Computed values

Cr2Be3Si (P4_332, no. 212)
functional: r²SCAN
unit cell volume: 237.4 Å³
number of formula units Z: 4

Cs2LiRhF6 (P-3m1)
functional: LDA+U
unit cell volume: 154.0 Å³
number of atoms in the cell: 10
volume per atom: 15.40 Å³

Sr2ZrSnO6 (P4/mmm, no. 123)
functional: SevenNet-l3i5 (machine-learned potential)
unit cell volume (10 atoms): 143.6 Å³
volume per atom: 14.36 Å³

AlB2-type ScZn2
functional: r²SCAN
unit cell volume (3 atoms): 51.25 Å³

ZrGeO4 (P2_1, no. 4)
functional: rigid-ion Morse (force field)
remark: doubtful: it relaxed to a cell whose proportions differ from the given one's by over 8%
unit cell volume: 131.8 Å³
number of atoms in the cell: 12

TaInB4 (Pmmm, no. 47)
functional: GGA-PBE
unit cell volume: 61.77 Å³
number of atoms in the cell: 6

TeCl4 (C2/c, no. 15)
functional: LDA
unit cell volume: 2148 Å³
number of formula units Z: 16

ZrTi2N3 (C2/c, no. 15)
functional: GGA-PBEsol
unit cell volume (24 atoms): 245.1 Å³

PbTe (Cmcm, no. 63)
functional: GFN1-xTB (tight binding)
unit cell volume (8 atoms): 240.6 Å³
volume per atom: 30.08 Å³

TaO (Pm-3m)
functional: r²SCAN
unit cell volume: 74.52 Å³
number of atoms in the cell: 6
volume per atom: 12.42 Å³

Zr2Ni (Fddd, no. 70)
functional: GGA-PBE
unit cell volume (Z = 16): 887.0 Å³

GaSH (P1)
functional: rev-vdW-DF2
unit cell volume (6 atoms): 115.5 Å³

DyGd2Co7C2 (P63/mmc)
functional: PBE+U
unit cell volume (24 atoms): 311.5 Å³

SnGeSe2 (Cmc21)
functional: rev-vdW-DF2
unit cell volume: 411.1 Å³
number of formula units Z: 4

MnIr6Al5 (Cmmm, no. 65)
functional: r²SCAN
unit cell volume: 324.5 Å³
number of formula units Z: 2

LuRe6Sn6 (P6/mmm, no. 191)
functional: GGA-PBEsol
unit cell volume: 239.8 Å³
number of atoms in the cell: 13
volume per atom: 18.45 Å³

YZnAsO (P4/nmm, no. 129)
functional: r²SCAN
unit cell volume: 137.8 Å³
number of formula units Z: 2

Y3Lu3Ta2O14 (C2, no. 5)
functional: GGA-PBEsol
unit cell volume: 567.3 Å³
number of atoms in the cell: 44

Ba3Al5 (P6_3/mmc, no. 194)
functional: r²SCAN
unit cell volume (Z = 2): 469.6 Å³

FePTe (P2_1/c, no. 14)
functional: r²SCAN
unit cell volume: 199.0 Å³
number of atoms in the cell: 12

CePt (Cmcm)
functional: HSE06+D3
unit cell volume: 185.0 Å³
number of formula units Z: 4
volume per atom: 23.13 Å³

Sr2Hg4AlInSi2 (C2, no. 5)
functional: PET-MAD-S 1.6 (machine-learned potential)
unit cell volume (20 atoms): 480.9 Å³

NaInO2 (P4mm, no. 99)
functional: GGA-PBEsol
unit cell volume (Z = 1): 57.25 Å³

příbramite (CuSbSe2)
functional: HSE06+D3
unit cell volume (16 atoms): 363.2 Å³
volume per atom: 22.70 Å³

KSbTe2 (R-3m)
functional: r2SCAN+rVV10
unit cell volume (hexagonal axes, 12 atoms): 422.0 Å³

Au2PdSn3 (P-3m1, no. 164)
functional: MACE-MPA-0 (machine-learned potential)
unit cell volume: 272.4 Å³
number of atoms in the cell: 12

Sr2Nb2O7 (Ima2, no. 46)
functional: r²SCAN
unit cell volume: 611.2 Å³
number of atoms in the cell: 44

Li7MgN3 (Amm2, no. 38)
functional: r²SCAN
unit cell volume (22 atoms): 264.9 Å³

rock-salt CaO (Fm-3m)
functional: GGA-PBEsol
unit cell volume (8 atoms): 108.9 Å³

Sc2Pd5Si3 (Cmc2_1, no. 36)
functional: r²SCAN
unit cell volume: 625.2 Å³
number of atoms in the cell: 40

GeSiO4 (Cmmm, no. 65)
functional: WC
unit cell volume (12 atoms): 104.4 Å³

TiTa4NbC6 (P3m1, no. 156)
functional: PET-OMat-S (machine-learned potential)
unit cell volume: 133.2 Å³
number of formula units Z: 1